Simulation summary

Formula & Space group & Functional & Result \\
\hline
AgMg₂GeTe₄ & I4̄2m, No. 121 & r2SCAN+rVV10 & imaginary part of the dielectric constant due to interband transitions at 0.5 eV 0.00; imaginary part of the dielectric constant due to interband transitions at 0.75 eV 0.00; imaginary part of the dielectric constant due to interband transitions at 1 eV 0.18; imaginary part of the dielectric constant due to interband transitions at 1.25 eV 4.4; imaginary part of the dielectric constant due to interband transitions at 1.5 eV 4.8; imaginary part of the dielectric constant due to interband transitions at 2 eV 5.1 \\
Sr₂CoReO₆ & R3̄, No. 148 & r2SCAN+U & imaginary part of the dielectric constant due to interband transitions at 3 eV 1.1; imaginary part of the dielectric constant due to interband transitions at 5 eV 3.5 \\
Ti₆NbRu₅ & Immm, No. 71 & r²SCAN & imaginary part of the dielectric constant due to interband transitions at 0.5 eV 69; imaginary part of the dielectric constant due to interband transitions at 0.75 eV 30; imaginary part of the dielectric constant due to interband transitions at 1 eV 15; imaginary part of the dielectric constant due to interband transitions at 1.25 eV 20; imaginary part of the dielectric constant due to interband transitions at 1.5 eV 28; imaginary part of the dielectric constant due to interband transitions at 2 eV 39 \\
CaCu₂Sn & P6₃/mmc, No. 194 & r²SCAN & imaginary part of the dielectric constant due to interband transitions at 3 eV 9.3; imaginary part of the dielectric constant due to interband transitions at 5 eV 6.1 \\
MgCu₅Al₂ & P4/mmm, No. 123 & r²SCAN & imaginary part of the dielectric constant due to interband transitions at 3 eV 16; imaginary part of the dielectric constant due to interband transitions at 5 eV 5.9 \\
InSn₃Te₄ & P4/mmm, No. 123 & r2SCAN+rVV10 & imaginary part of the dielectric constant due to interband transitions at 0.5 eV 11; imaginary part of the dielectric constant due to interband transitions at 0.75 eV 64; imaginary part of the dielectric constant due to interband transitions at 1 eV 40; imaginary part of the dielectric constant due to interband transitions at 1.25 eV 38; imaginary part of the dielectric constant due to interband transitions at 1.5 eV 46; imaginary part of the dielectric constant due to interband transitions at 2 eV 45 \\
Ca2LaSe3 & Immm & r2SCAN+rVV10 & imaginary part of the dielectric constant due to interband transitions at 0.5 eV 0.53; imaginary part of the dielectric constant due to interband transitions at 0.75 eV 2.4; imaginary part of the dielectric constant due to interband transitions at 1 eV 0.99; imaginary part of the dielectric constant due to interband transitions at 1.25 eV 0.73; imaginary part of the dielectric constant due to interband transitions at 1.5 eV 0.77; imaginary part of the dielectric constant due to interband transitions at 2 eV 1.3 \\
Ni₃Zn₂Ge & P3̄m1, No. 164 & r²SCAN & imaginary part of the dielectric constant due to interband transitions at 3 eV 7.4; imaginary part of the dielectric constant due to interband transitions at 5 eV 7.8 \\
La₂Pd₆P & R3̄m, No. 166 & r²SCAN & imaginary part of the dielectric constant due to interband transitions at 3 eV 13; imaginary part of the dielectric constant due to interband transitions at 5 eV 8.8 \\
MgRuSi₂ & Cmcm, No. 63 & r²SCAN & imaginary part of the dielectric constant due to interband transitions at 3 eV 16; imaginary part of the dielectric constant due to interband transitions at 5 eV 17 \\
MgRuGa₅ & P4/mmm, No. 123 & r²SCAN & imaginary part of the dielectric constant due to interband transitions at 0.5 eV 68; imaginary part of the dielectric constant due to interband transitions at 0.75 eV 45; imaginary part of the dielectric constant due to interband transitions at 1 eV 35; imaginary part of the dielectric constant due to interband transitions at 1.25 eV 33; imaginary part of the dielectric constant due to interband transitions at 1.5 eV 32; imaginary part of the dielectric constant due to interband transitions at 2 eV 30 \\
Yb₂AlSi₂ & P4/mbm, No. 127 & r²SCAN & imaginary part of the dielectric constant due to interband transitions at 0.5 eV 47; imaginary part of the dielectric constant due to interband transitions at 0.75 eV 48; imaginary part of the dielectric constant due to interband transitions at 1 eV 32; imaginary part of the dielectric constant due to interband transitions at 1.25 eV 20; imaginary part of the dielectric constant due to interband transitions at 1.5 eV 18; imaginary part of the dielectric constant due to interband transitions at 2 eV 14 \\